Simulation summary

At the r2SCAN level, alpha-cristobalite SiO2 (space group P41212) shows a large-polaron binding energy for holes of 375 meV and a Fröhlich polaron binding energy Ep (electron) of 178 meV.
According to r2SCAN, Cu2SiS3 (space group Cmc2_1, #36) has a large-polaron binding energy for holes of 18 meV and a Fröhlich polaron binding energy Ep (electron) of 15 meV.
According to r2SCAN, half-Heusler SnPtTi has a large-polaron binding energy for holes of 10 meV and a Fröhlich polaron binding energy Ep (electron) of 7 meV.